Within r2SCAN, zinc sulphide (space group Pbam, #55) is found to have a unit cell volume of 319.8 Å³, a number of formula units Z of 8 and a volume per atom of 19.99 Å³.
aluminum monofluoride (space group I4mm, #107) was studied in r2SCAN, where its unit cell volume equals 191.2 Å³, its number of formula units Z equals 6 and its volume per atom equals 15.93 Å³.